Simulation summary

compound; symmetry; system; theory; remark; result
La2ScCu; P4mm; -; PBEsol; -; mean atomic volume 25.2 Å3/atom
film of Sn (100) on TaN-terminated Ta2N (−12−11) (ε-Fe2N structure); -; -; r2SCAN+rVV10; -; "ideal work of separation 2.33 J/m^2; equilibrium contact angle 0 degrees; metal–substrate distance 2.34 Å"
Ag2Au; I4/mmm; -; OFR2; -; theoretical electronic band gap 0.00 eV
(100) FrAgS surface; Cmcm; film thickness 10.7 Å; r²SCAN; -; CBM depth below vacuum 2.16 eV
IrGa3; Cmcm; -; r²SCAN; -; product of resistivity and electron mean free path along the least favourable axis 26.9 ×10⁻¹⁶ Ω m²
SrZnAsF; P4/nmm; antisite F on the As sublattice (F_As); HSE06; further charges may be stable; "(2+/0) defect level above the top of the valence band 0.25 eV; (2+/0) defect level below the bottom of the conduction band 1.25 eV"
InGa2Cl7; Pna21; -; r2SCAN+rVV10 shifted to the HSE06 gap; -; "n(0) 1.84; high-frequency relative permittivity 3.37; index of refraction n for 589 nm light 1.88; birefringence in the long-wavelength limit 0.011; birefringence at 589 nm 0.012; reciprocal dispersive power 28"
LaSc5Al4; P4/mmm; -; r²SCAN; -; mean atomic volume 21.5 Å3/atom
BaCuScTe3; Cmcm; temperature: 600, bands: hse06, carriers: holes, doping: 19; strained cells' stresses (r2SCAN); -; longitudinal modulus M passed to AMSET 79 GPa
Hf2TaC3; I4/mmm; -; HSE06; -; min. optical phonon freq. at Γ (imag. as negative) 143.2 cm-1
SrZn2Sb2; P-3m1; -; r2SCAN+rVV10; -; E_f -0.59 eV atom⁻¹
K2TbDySe4; P2/m; -; r2SCAN+rVV10 shifted to the HSE06 gap; 4f levels left out; "theoretical absorption edge offset above E_g 0.77 eV; direct absorption onset at α = 10 μm⁻¹ 3.57 eV; linear absorption coefficient (direct transitions, 589 nm) 0.00 per μm; maximum theoretical PV efficiency for a 0.5-micrometer-thick absorber (direct absorption only) 1.1 %"
AgTaO(SeO3)2; Cmcm; holes; r2SCAN with spin–orbit coupling; The holes are so heavy that they may hop rather than move in bands, which the calculation assumes; "S at carrier concentration 1e+18 cm⁻³ and T = 900 K 798 μV K⁻¹; S at carrier concentration 1e+19 cm⁻³ and T = 900 K 600 μV K⁻¹; S at carrier concentration 1e+20 cm⁻³ and T = 900 K 401 μV K⁻¹; S at carrier concentration 1e+21 cm⁻³ and T = 900 K 198 μV K⁻¹"
KCaAcCl6; P-31c; -; r2SCAN+rVV10; -; "Ca quadrupolar coupling constant C_Q (absolute value) 0.421 MHz; highest zero-field quadrupole resonance frequency of the Ca nuclei 0.090 MHz; EFG V_zz (Ac) 14.7 ×10²¹ V/m²; EFG asymmetry (Ac) 0.00; EFG V_zz (Cl) -2.83 ×10²¹ V/m²; EFG asymmetry (Cl) 0.19"
Nb8Mn; I4/mmm; -; OFR2; -; density of electronic states g(E) within roughly 0.2 eV on either side of the Fermi level 1.204 states/eV per atom
ScLaAgCu; F-43m; -; PET-OMat-S (machine-learned potential); -; "second-order elastic constant C11 83.54 GPa; second-order elastic constant C12 54.39 GPa; second-order elastic constant C44 -9.55 GPa"